{"compound": "rhombohedral Li3LuS3", "space_group": "#148", "method": "r2SCAN meta-GGA", "mean Bader atomic volume of lithium [Å^3]": 3.6, "mean Bader atomic volume of lutetium [Å^3]": 13.8, "mean Bader atomic volume of sulfur [Å^3]": 35.1}
{"compound": "orthorhombic CoCrF5", "space_group": "#71", "method": "r2SCAN+U", "mean Bader atomic volume of cobalt [Å^3]": 10.3, "mean Bader atomic volume of chromium [Å^3]": 7.3, "mean Bader atomic volume of fluorine [Å^3]": 14.2}